- Fe-Cu-Al compound Fe6Cu2Al in R-3, rhombohedral: r2SCAN crystallographic density D_x 7.64 g/cm³, formation energy ΔE_cp relative to the most competing phases 117 meV/atom, cohesion energy 4.35 eV/atom, DOS(E_F) 0.71 per eV per atom